Simulation summary

With hybrid DFT (HSE06), we obtain for orthorhombic Cu3PSe2S2 in Pmn2_1 a minimum vertical separation between the two lowest conduction bands near the CBM (HSE06, up to 5 eV) of 0.00 eV and a limited conduction-band DOS effective mass from HSE06 of 0.34 m₀.